Simulation summary

monoclinic NiFeCr₄S₈ (#10) | r2SCAN meta-GGA | volume of the conventional unit cell (Z = 1): 229.6 Å³ | volume per atom: 16.40 Å³
tetragonal Ga₃PSb₂ (#119) | DFT (PBEsol) | unit-cell volume: 306.1 Å³ | number of formula units Z: 2
tetragonal Sr₂InSbO₆ (#123) | r2SCAN meta-GGA | cell volume: 137.3 Å³ | number of formula units Z: 1
KAgZn3S3O (Cm) | HSE06 hybrid DFT | unit cell volume (18 atoms): 362.6 Å³